We ran DFT (r2SCAN) on orthorhombic GaMn$_{4}$Zr$_{5}$ (Pmmm, #47) and found that its E$_{hull}$ is 132 meV/atom, its cohesive energy E$_{c}$ is 4.55 eV per atom, its total density of states (TDOS) at E$_{F}$ is 0.71 per eV per atom, its band-structure Sommerfeld coefficient γ$_{band}$ is 16.8 mJ/(mol K²) and its mass per unit volume is 6.58 g/cm³.